DFT results

- monoclinic Mn₂AuC in #12: DFT (r2SCAN) unit cell volume (Z = 2) 97.55 Å³
- trigonal TaPtS₂Se₂ in #164: PBE+D3(BJ) cell volume (6 atoms) 117.9 Å³
- CsRbCl2 in P4/mmm: DFT (LDA) volume of the unit cell (4 atoms) 141.9 Å³
- monoclinic La₄CuAlO₈ in #12: DFT-PBEsol cell volume 373.8 Å³, number of atoms in the cell 28
- BiTi2O4 in Cc: DFT (r2SCAN) volume of the conventional unit cell 870.2 Å³, number of atoms in the cell 56, volume per atom 15.54 Å³
- CdSc2HfO6 in R3: DFT (r2SCAN) unit cell volume (hexagonal axes, 30 atoms) 369.0 Å³
- orthorhombic LiSbWO₆ in #74: PET-MAD-S 1.6+D3(BJ) (machine-learned potential) conventional cell volume 529.8 Å³, number of atoms in the cell 36, volume per atom 14.72 Å³
- ZrSiC2 in P63mc: SevenNet-l3i5+D3(BJ) (machine-learned potential) unit-cell volume 108.0 Å³, number of formula units Z 2, volume per atom 13.50 Å³
- rhombohedral BaTiO₃: DFT (r2SCAN) unit-cell volume (hexagonal axes, Z = 3) 194.9 Å³
- monoclinic Pt₂MoS₆ in #12: rVV10 volume of the conventional unit cell 367.7 Å³, number of atoms in the cell 18
- gahnite (ZnAl₂O₄): DFT (r2SCAN) conventional cell volume (Z = 8) 527.5 Å³
- hexagonal SrRuO₃ in #194: DFT-PBEsol unit cell volume (Z = 6) 365.6 Å³, volume per atom 12.19 Å³